DFT results

formula  space group  theory  calculated band gap with spin-orbit coupling [eV]
Pd8Bi2Sb  Immm  r2SCAN  0.00